First-principles data

formula & symmetry & case & theory & result \\
\hline
tetragonal Zn$_3$Ni$_4$Mg & P4/mmm & using the MgPd$_4$Zn$_3$ cell parameters & MACE-MPA-0 (machine-learned potential) & isotropic shear modulus μ (Hill approximation) 21.86 GPa; VRH Young's modulus 56.61 GPa; elastic constant C$_{11}$ 87.38 GPa; elastic constant C$_{12}$ 3.42 GPa; elastic constant C$_{13}$ 45.64 GPa; elastic constant C$_{33}$ 54.44 GPa \\
rhombohedral InGeSe & R$\bar{3}$m & - & HSE06 & computed energy band gap 0.57 eV \\
monoclinic PtBiSr$_2$O$_6$ & C2/m & - & r2SCAN & largest local spin moment inside an integration sphere 0.40 μ_B \\
RhIr2Zn5 & I4/mmm & - & r2SCAN & R at λ = 450 nm 56 %; R at λ = 550 nm 58 %; R at λ = 633 nm 57 %; R at λ = 650 nm 57 % \\
tetragonal SnCoBa & P4/nmm & - & r²SCAN+rVV10 & mean Bader effective charge Q$_B$ of Ba 1.10 e; mean Bader effective charge Q$_B$ of Co -0.22 e; mean Bader effective charge Q$_B$ of Sn -0.88 e \\
monoclinic MnRbICl$_2$ & P2$_1$/m & - & r²SCAN+U+rVV10 & conduction-band effective mass along b 4.6 mₑ; m$_e$* (12° from [10$\bar{1}$]) 17 mₑ; m$_e$* (4° from [101]) 25 mₑ \\
tetragonal Ru$_4$Al$_4$NiCu & P4/m & - & r2SCAN & theoretical density 8.174 g/cm3; average nearest-neighbor distance 2.539 angstrom; lattice parameter a 6.565 angstrom; unit cell dimension c 2.990 angstrom; average distance between Cu and its 14 nearest neighbours 2.729 angstrom; average distance between Ni and its 14 nearest neighbours 2.724 angstrom \\
tetragonal FeCoYSiGe & P$\bar{4}$m2 & 1:1 superlattice & r2SCAN & volume per atom 15.1 Å3/atom \\